DFT results

According to HSE06+D3, TlAgS (Pnma) has a volume of the unit cell (12 atoms) of 256.8 Å³.